Simulation summary

BiGa₂SbO₈ [Cmmm], 121Sb Mössbauer spectrum
functional: r2SCAN meta-GGA
δ(Sb) relative to InSb: 8.23 mm/s
Sb quadrupole interaction eQV_zz: 3.05 mm/s
Sb-site V_zz: -6.95 ×10²¹ V/m²
η of the EFG at Sb: 0.92

HgCd₃Se₄ [Pmn2₁], Se_{Cd}, position 2a, x/a = 0, y/b = 0.83, z/c = 0.5
functional: r2SCAN+rVV10 with HSE06 band edges
zero-phonon line (ZPL) for electron capture at q = +1: 0.73 eV
d_FC (electron capture, initial charge state +1): 0.53 eV
average vibrational quantum for electron capture by a centre of charge +1: 16 meV
classical barrier for nonradiative electron capture in the +1 charge state: 0.02 eV

Cs₂IrBr₅ [P4/mmm]
functional: BEEF-vdW
density of electronic states g(E) within roughly 0.4 eV on either side of the Fermi level: 0.707 states/eV per atom
spin polarisation in the vicinity of the Fermi level: -24.76 %
maximum local spin moment: 0.419 μ_B

Sc₃OsZn₂ [Cmmm]
functional: r2SCAN meta-GGA
lightness (L*): 76
CIELAB a*: -3
CIE b*: 1
C* (CIELAB color): 3

ScIn₃S₆ [R-3], (10-10) in-plane biaxial strain of -0.5%
functional: DFT (PBEsol)
average volume per atom: 21.5 Å³ per atom

Fr₅AgO₂Te [P4/mmm]
functional: r2SCAN+rVV10
basal-plane hole effective mass: 1.2 m_0

YTi₂Sn [Cmcm]
functional: r2SCAN meta-GGA
stiffness matrix element C44: 57.9 GPa
stiffness matrix element C55: 96.0 GPa
stiffness matrix element C66: 58.3 GPa

(001)-oriented Sr₃W₂O₉ surface [C2/c], top layer Sr, then 3 O, from the bulk band edges
functional: HSE06 hybrid DFT
surface ionization energy: 6.32 eV

Pb₃Sn₃S₄Se₂ [P3m1], Pb_{Se}× (next to 6 Sn), pure-element reservoirs, 36-atom supercell
functional: DFT (PBEsol)
defect formation energy: 2.41 eV

(010)-oriented InSbS₄ surface [Imma], top layer a half-occupied layer of SbS₂, then S, from the bulk band edges
functional: HSE06 hybrid DFT
E_vac − E_CBM: 6.26 eV

Sr₂Cu₄InGa₃ [P-4m2]
functional: r2SCAN meta-GGA
D(E_F): 0.45 per eV per atom

face-centered cubic Al(111) covered by full-Heusler Co₂MnSn(111)
functional: r2SCAN+rVV10
work of interfacial separation: 4.40 J m-2
shortest interatomic distance across the interface: 2.27 Å
work function difference (Co₂MnSn minus Al): 0.0247 eV

LaCoB3O7 [Cmme]
functional: r2SCAN+U
highest lattice vibrational frequency: 1328 cm⁻¹
zone-center wavenumber ν_LO of the highest longitudinal mode: 1314 cm⁻¹
phonon band centre: 560 cm⁻¹
first-moment Debye temperature: 1075 K
largest frequency gap in the phonon band structure: 0 cm⁻¹
zero-point energy (ZPE): 104.2 meV/atom

Ca₂NF [Fd-3m], V_{N}
functional: r2SCAN with HSE06 band edges
PL FWHM (300 K, electron capture, initial charge +2): 0.48 eV

LiHfIrSi [F-43m]
functional: DFT-LDA
remark: without LO-TO splitting
highest optical phonon frequency at Γ: 426 cm⁻¹

Cs₂UO₂Br₄ [P2₁/c]
functional: r2SCAN+rVV10
B/G ratio: 2.47
longitudinal acoustic velocity: 2.19 km s⁻¹
transverse acoustic velocity: 1.13 km s⁻¹
Debye sound velocity v_D: 1.26 km s⁻¹
Debye temperature: 117 K
minimal lattice thermal conductivity (k_min): 0.24 W m-1 K-1

Rb₂KErCl₆ [P2₁/c]
functional: HSE06 hybrid DFT
remark: 4f levels left out
calculated smallest direct band-gap energy E_g,dir: 6.98 eV

LaAuTeS [R-3m]
functional: r2SCAN+rVV10
calculated E_g (1L): 0.00 eV

A15 Cr₃Ge, temperature: 300 K
functional: r2SCAN meta-GGA
wavenumber below which vibrational modes carry 50% of the heat current: 136 cm⁻¹
wavenumber below which vibrational modes carry 90% of the heat current: 235 cm⁻¹

AgZnGa2 [P4/mmm]
functional: r2SCAN meta-GGA
spectral extent of optical hyperbolicity: 0.00 eV
mean imaginary part of the interband dielectric function from 800 to 2500 nm: 35

beta-Ga2O3 [C2/m], Cl on O's site next to Mg on Ga's site
functional: r2SCAN meta-GGA
lowest total energy found for defects 3.53 Å apart minus that of the nearest pair in the 0 charge state: 0.27 eV
lowest total energy found for defects 3.65 Å apart minus that of the nearest pair in the 0 charge state: 0.30 eV
lowest total energy found for defects 4.4 Å apart minus that of the nearest pair in the 0 charge state: 0.36 eV

GaAl3N4 [Cm], Si on Al's site, site 2a at 0.5 0 0.5, in the growth that favours it most
functional: r2SCAN with HSE06 band edges
energy of formation for net charge +1 with the electron chemical potential at the VBM: -2.62 eV
energy of formation for net charge 0 with the electron chemical potential at the VBM: 2.21 eV

Bi₂PoO₄Se [P4/mmm]
functional: r2SCAN meta-GGA
basal-plane hole effective mass: 0.46 m_0
hole effective mass along the c axis: 18 m_0

Ba₃SrO₄ [Pm-3m]
functional: r2SCAN meta-GGA
bulk elastic modulus: 79 GPa